Simulation summary

1. davemaoite (calcium metasilicate) in Pm-3m: DFT (LDA) directional harmonic mean hole mass ⟨1/m_h*⟩⁻¹ 0.857 m0
2. SnZnS2 in P63mc, fixed SnZnSe2 cell: MVS directional harmonic mean hole mass ⟨1/m_h*⟩⁻¹ 0.730 m0
3. CuAlI4 in I-4: DFT-r2SCAN (remark: doubtful) directional harmonic mean hole mass ⟨1/m_h*⟩⁻¹ 1.406 m0
4. SrSn3Ti4O12 in Amm2, at 16 GPa: DFT-r2SCAN directional harmonic mean hole mass ⟨1/m_h*⟩⁻¹ 0.553 m0
5. ordered GeSe0.25Te0.75 in P2/c: BEEF-vdW directional harmonic mean hole mass ⟨1/m_h*⟩⁻¹ 0.117 m0
6. dimorphite (tetraarsenic trisulfide) in Pnma, (001) in-plane biaxial strain of -1%: mBEEF directional harmonic mean hole mass ⟨1/m_h*⟩⁻¹ 2.040 m0
7. RbTeS2 in P1: DFT-HSE06 (remark: doubtful) directional harmonic mean hole mass ⟨1/m_h*⟩⁻¹ 1.204 m0
8. Ga2BN3 in Imm2, at 10 GPa: GAM directional harmonic mean hole mass ⟨1/m_h*⟩⁻¹ 0.508 m0
9. RbKTiCl6 in I-4: DFT-r2SCAN (remark: doubtful) directional harmonic mean hole mass ⟨1/m_h*⟩⁻¹ 1.553 m0
10. copper(I) tetrabromoaluminate in I-4: DFT-r2SCAN (remark: doubtful) directional harmonic mean hole mass ⟨1/m_h*⟩⁻¹ 4.042 m0
11. Tl2SnF2Cl4 in C2/m, +2% (001) biaxial strain, out-of-plane dimension fixed: rev-vdW-DF2 directional harmonic mean hole mass ⟨1/m_h*⟩⁻¹ 0.864 m0, total energy per atom referenced to zero strain 0.971 meV atom⁻¹, direction-averaged in-plane stress σ_ip (positive for tension) 0.592 GPa
12. KHI2 in I4/mcm: DFT-PBEsol directional harmonic mean hole mass ⟨1/m_h*⟩⁻¹ 0.694 m0, G_H 5.81 GPa, modulus of elasticity (Hill average) 14.85 GPa, c11 22.94 GPa, c12 11.95 GPa